ilmenite-type O3SnTi (R-3), carriers: holes; HSE06; HSE06 hole effective mass along the lightest direction 0.38 m0; HSE06-calculated hole mass m_h along the highest-mass direction 0.62 m0; assured HSE06 hole DOS effective mass 0.43 m0; p-type Fermi surface complexity factor calculated with the HSE06 hybrid functional 1.0; assured valence-band Fermi surface complexity factor N_v*K* from HSE06 1.0; minimum same-k energy spacing between the topmost valence band and the next near the valence band maximum in HSE06 2.91 eV